Simulation summary

We ran r2SCAN on Heusler InAu2Y (Fm-3m) and found that its cell volume V is 335.8 Å³ and its number of atoms in the cell is 16.
We ran r2SCAN on Mo2TaB2 (P4/mbm) and found that its volume of the conventional unit cell (Z = 2) is 117.7 Å³.